Simulation summary

- LiNdGeO4 in Pbcn, No. 60: r²SCAN conventional cell volume (Z = 4) 329.6 Å³
- AgCuO4 in Amm2, No. 38: GGA-PBEsol conventional cell volume (Z = 2) 125.0 Å³
- Sr2MnSnO6 in R-3, No. 148: r²SCAN conventional cell volume (hexagonal axes) 362.4 Å³, number of formula units Z 3
- rock-salt NaF: LDA conventional cell volume (8 atoms) 91.89 Å³
- RuWO4 in P2_1, No. 4: r²SCAN conventional cell volume (12 atoms) 130.0 Å³
- Mn5Pt3Ni4 in Pm: GGA-PBEsol (remark: not the ground state) conventional cell volume 150.4 Å³, number of formula units Z 1
- YScO3 in R3c, No. 161: SCAN+rVV10 conventional cell volume (hexagonal axes) 383.2 Å³, number of atoms in the cell 30
- Fe5Co2Sn in I4/mmm, No. 139: r²SCAN conventional cell volume 203.5 Å³, number of formula units Z 2
- Ru2PSb in Pmn2_1, No. 31: MACE-MPA-0 (machine-learned potential) conventional cell volume 126.6 Å³, number of formula units Z 2
- Ca2MgY in P4mm: GGA-PBEsol conventional cell volume (Z = 1) 132.4 Å³
- BaCaMg in I4mm: rMS-RPBEl conventional cell volume (Z = 2) 264.0 Å³
- KScCdF6 in P312, No. 149: r2SCAN+SOC conventional cell volume (Z = 1) 155.3 Å³
- TlAgPuCl5 in C2/c, No. 15: r2SCAN+rVV10 conventional cell volume (32 atoms) 926.1 Å³, volume per atom 28.94 Å³
- phenacite-type Zn2GeO4: r2SCAN+rVV10 conventional cell volume (hexagonal axes, Z = 18) 1657 Å³
- ZnCdO2 in P4/mmm: r²SCAN conventional cell volume 46.28 Å³, number of atoms in the cell 4
- Ni2MnAl in Fm-3m, No. 225: r²SCAN conventional cell volume 191.7 Å³, number of atoms in the cell 16
- TiH2Se3 in P21: r2SCAN+D4 conventional cell volume 268.7 Å³, number of atoms in the cell 12, volume per atom 22.39 Å³
- MgCdHg2Se4 in Fmm2, No. 42: MACE-MPA-0 (machine-learned potential) conventional cell volume 955.5 Å³, number of formula units Z 4
- CuCdBi in F-43m, No. 216: MS-PBEl conventional cell volume (12 atoms) 268.1 Å³
- NbAs in P-6m2, No. 187: PBE+D3(BJ)-ATM conventional cell volume (Z = 1) 34.33 Å³, volume per atom 17.16 Å³
- orthorhombic perovskite NaTaO3 in Pnma, No. 62: r²SCAN conventional cell volume 233.6 Å³, number of atoms in the cell 20, volume per atom 11.68 Å³
- TiSe in Pnma: GGA-PBEsol conventional cell volume 134.9 Å³, number of formula units Z 4
- Mg2ZnO3 in I4/mmm, No. 139: SCAN+rVV10 conventional cell volume (Z = 2) 111.9 Å³
- CaB4O7 in P2_1/c, No. 14: r²SCAN conventional cell volume (96 atoms) 948.5 Å³